DFT results

A Fe dopant on a Zn site in Zn<sub>3</sub>P<sub>2</sub>S<sub>8</sub> in P-4n2, No. 118 (4h position, fractional coordinates 0, 0.5, 0.02, optimal growth conditions for forming this defect) was studied in r2SCAN with HSE06 band edges (remark: further charges may be stable), where its defect formation energy with E<sub>F</sub> halfway between the VBM and CBM equals 0.34 eV.

A Te vacancy in Sb<sub>2</sub>OTe<sub>2</sub> in C2/m, No. 12 (Wyckoff position 4i (0.35, 0, 0.41), at the chemical potential limit that most favours the defect) was studied in r2SCAN+rVV10 with HSE06 band edges (remark: further charges may be stable), where its defect formation energy with E<sub>F</sub> halfway between the VBM and CBM equals 0.63 eV.

S vacancy in Al2S3 in I41/amd (site 16h at 0 0.01 0.75, in the growth that favours it most) was studied in r2SCAN with HSE06 band edges, where its defect formation energy with E<sub>F</sub> halfway between the VBM and CBM equals 0.60 eV.

An In-on-Zn antisite in In<sub>2</sub>ZnSe<sub>2</sub>S<sub>2</sub> in P1, No. 1 (growth conditions most conducive to defect formation) was studied in r2SCAN+rVV10 with HSE06 band edges, where its defect formation energy with E<sub>F</sub> halfway between the VBM and CBM equals -0.29 eV.

Within r2SCAN+rVV10 with HSE06 band edges, F on S's site in NbS3-I in P-1 (site 2i at 0.04 0.13 0.84, in the growth that favours it most) is found to have a defect formation energy with E<sub>F</sub> halfway between the VBM and CBM of 0.98 eV.

Within r2SCAN with HSE06 band edges, a Cu dopant on a Zn site in ZnSeO<sub>3</sub> in Pnma, No. 62 (growth conditions most conducive to defect formation) is found to have a defect formation energy with E<sub>F</sub> halfway between the VBM and CBM of 0.26 eV.

Sn on As's site in Ti2Ir2BiAs in Pm (site 1b at 0.62 0.5 0.39, in the growth that favours it most) was studied in r2SCAN with HSE06 band edges, where its defect formation energy with E<sub>F</sub> halfway between the VBM and CBM equals -0.52 eV.

Within r2SCAN with HSE06 band edges, interstitial O in PbUO4 in Pbcm (in the growth that favours it most) (remark: further charges may be stable) is found to have a defect formation energy with E<sub>F</sub> halfway between the VBM and CBM of 1.76 eV.

Within r2SCAN with HSE06 band edges, a Co dopant on a Si site in wurtzite SiC (growth conditions most conducive to defect formation) is found to have a defect formation energy with E<sub>F</sub> halfway between the VBM and CBM of 3.94 eV.

H at an interstitial site in BaAsF<sub>7</sub> in P-1, No. 2 (growth conditions most conducive to defect formation) was studied in r2SCAN with HSE06 band edges, where its defect formation energy with E<sub>F</sub> halfway between the VBM and CBM equals 0.02 eV.

A Ca interstitial in ZnCa<sub>2</sub>N<sub>2</sub> in I4/mmm, No. 139 (growth conditions most conducive to defect formation) was studied in r2SCAN with HSE06 band edges (remark: further charges may be stable), where its defect formation energy with E<sub>F</sub> halfway between the VBM and CBM equals 3.20 eV.

Within r2SCAN with HSE06 band edges, a Te vacancy in Sc<sub>6</sub>TeO<sub>12</sub> in R-3, No. 148 (growth conditions most conducive to defect formation) (remark: further charges may be stable) is found to have a defect formation energy with E<sub>F</sub> halfway between the VBM and CBM of 8.09 eV.

Li at an interstitial site in rock-salt CaSe in Fm-3m, No. 225 (growth conditions most conducive to defect formation) was studied in r2SCAN+rVV10 with HSE06 band edges, where its defect formation energy with E<sub>F</sub> halfway between the VBM and CBM equals -0.12 eV.

A Ca vacancy in CaO (growth conditions most conducive to defect formation) was studied in r2SCAN with HSE06 band edges, where its defect formation energy with E<sub>F</sub> halfway between the VBM and CBM equals 0.71 eV.

Within r2SCAN with HSE06 band edges, an O interstitial in orthopyroxene MgGeO<sub>3</sub> (growth conditions most conducive to defect formation) is found to have a defect formation energy with E<sub>F</sub> halfway between the VBM and CBM of 3.14 eV.

Within r2SCAN with HSE06 band edges, interstitial H in Mg2(SeO3)F2 in Pnma (in the growth that favours it most) is found to have a defect formation energy with E<sub>F</sub> halfway between the VBM and CBM of 1.70 eV.

Within r2SCAN+rVV10 with HSE06 band edges, a Cl dopant on a S site in ScAgP<sub>2</sub>S<sub>6</sub> in P-31c, No. 163 (growth conditions most conducive to defect formation) is found to have a defect formation energy with E<sub>F</sub> halfway between the VBM and CBM of 1.51 eV.

A Hg vacancy in HgAg<sub>2</sub>I<sub>4</sub> in P-42m, No. 111 (chemical potentials set by the host's decomposition products) was studied in r2SCAN+rVV10 with HSE06 band edges (remark: further charges may be stable), where its defect formation energy with E<sub>F</sub> halfway between the VBM and CBM equals 1.25 eV.